Simulation summary

bismuth manganese selenide Bi6MnSe10 in No. 166 by HSE06 => computed minimum direct band gap 0.88 eV
AlScTeO6 in No. 163 by HSE06 => computed minimum direct band gap 5.40 eV, computed E_g^SOC 5.30 eV